Computed values

At the r²SCAN+rVV10 level, Y8Ge3I8 (R-3m) shows a unit cell volume (hexagonal axes) of 1901 Å³, a number of atoms in the cell of 57 and a volume per atom of 33.35 Å³.

At the r²SCAN+rVV10 level, Zn26SnTe27 (P3m1, trigonal) shows a volume of the conventional unit cell of 1548 Å³ and a number of atoms in the cell of 54.

According to r²SCAN+rVV10, Fe3Co2Rh (P-3m1) has a unit cell volume of 72.30 Å³ and a number of atoms in the cell of 6.

At the HSE06 level, NbVO5 (P4/nmm, tetragonal) shows a volume of the conventional unit cell (14 atoms) of 187.5 Å³.

According to PET-OMat-S (machine-learned potential), Mn2FeCoNi12 (I4/mmm, tetragonal) has a volume of the conventional unit cell of 355.6 Å³ and a number of formula units Z of 2.

At the MS2 level, Al6P5As (P3m1, trigonal) shows a conventional cell volume (12 atoms) of 249.8 Å³ and a volume per atom of 20.82 Å³.

According to r²SCAN+U+rVV10, MnO2 (Pbcn) has a volume of the conventional unit cell (Z = 4) of 108.6 Å³.

At the SevenNet-l3i5 (machine-learned potential) level, Mg3MoW2Rh6 (Cmmm) (remark: doubtful: it relaxed to a cell whose proportions differ from the given one's by over 8%) shows a unit cell volume of 370.1 Å³ and a number of atoms in the cell of 24.

At the r²SCAN+rVV10 level, Y3NTe3 (Pnma, orthorhombic) shows a conventional cell volume (28 atoms) of 766.1 Å³.

At the r²SCAN level, Zn3SbI3 (Pm) shows a volume of the conventional unit cell of 240.1 Å³, a number of atoms in the cell of 7 and a volume per atom of 34.30 Å³.

According to PET-OMAD-S (machine-learned potential), SnGe3SeTe3 (R3m, rhombohedral) has a volume of the unit cell (hexagonal axes) of 625.1 Å³ and a number of formula units Z of 3.

At the PBEsol level, CsLuScCAs (P4mm, tetragonal) shows a cell volume V of 302.1 Å³ and a number of formula units Z of 2.

At the LDA level, MgYPdAu (F-43m, cubic) shows a unit cell volume (Z = 4) of 297.5 Å³ and a volume per atom of 18.59 Å³.

According to r²SCAN, chalcopyrite ZnSnAs2 (I-42d, tetragonal) has a cell volume of 404.6 Å³, a number of formula units Z of 4 and a volume per atom of 25.29 Å³.

At the r²SCAN+rVV10 level, BaLi4P2 (R-3m, rhombohedral) shows a conventional cell volume (hexagonal axes) of 400.3 Å³ and a number of atoms in the cell of 21.

At the PBE level, wurtzite LiBr shows a volume of the conventional unit cell of 102.5 Å³ and a number of formula units Z of 2.

According to r²SCAN+rVV10, PdSnSe2 (Pmn2_1, orthorhombic) has a cell volume V of 173.7 Å³ and a number of formula units Z of 2.

At the r²SCAN level, K2Zr6O13 (C2/m, monoclinic) shows a volume of the conventional unit cell of 655.6 Å³, a number of atoms in the cell of 42 and a volume per atom of 15.61 Å³.

At the PBE level, In6SbAs5 (P3m1) shows a volume of the unit cell (Z = 1) of 366.7 Å³.

At the MACE-MPA-0 (machine-learned potential) level, Y3ScIn4O12 (Pm, monoclinic) shows a volume of the unit cell of 263.6 Å³ and a number of formula units Z of 1.

At the r²SCAN level, Eu2MgCl6 (P-3) shows a cell volume V (Z = 1) of 211.5 Å³.

According to PBEsol, Li2MgSnSe4 (I-4) has a conventional cell volume of 406.4 Å³ and a number of atoms in the cell of 16.

According to r²SCAN, CaMnAs2 (Imm2, orthorhombic) has a cell volume of 340.0 Å³ and a number of formula units Z of 4.

According to r²SCAN, Na2SnSb2 (I-42d, tetragonal) has a volume of the conventional unit cell of 655.4 Å³ and a number of atoms in the cell of 20.

At the r²SCAN+rVV10 level, B2PS (P-3m1, trigonal) shows a volume of the unit cell (Z = 2) of 102.2 Å³.

At the PET-OMat-S (machine-learned potential) level, pyrite-type MgSe2 (Pa-3, cubic) shows a conventional cell volume of 277.0 Å³ and a number of formula units Z of 4.

According to r²SCAN, CdIn2GeN4 (Pmn2_1, orthorhombic) has a unit cell volume of 229.4 Å³ and a number of atoms in the cell of 16.

According to LDA, ReTe2 (R3m, rhombohedral) has a unit cell volume (hexagonal axes, Z = 3) of 218.5 Å³ and a volume per atom of 24.28 Å³.

At the r²SCAN+U+rVV10 level, LiNbO3-type MnSnO3 shows a cell volume (hexagonal axes, 30 atoms) of 351.6 Å³ and a volume per atom of 11.72 Å³.

According to LDA, C6H2Ga2Cl2O4 (P-1) has a volume of the unit cell of 197.8 Å³ and a number of formula units Z of 1.

At the Stillinger-Weber (force field) level, ZnTe (P6_422, hexagonal) (remark: doubtful: it relaxed to a cell whose proportions differ from the given one's by over 8%) shows a volume of the conventional unit cell of 160.8 Å³ and a number of atoms in the cell of 6.

According to PBE, Na2SnO2 (C2/m, monoclinic) has a unit-cell volume (Z = 4) of 367.0 Å³.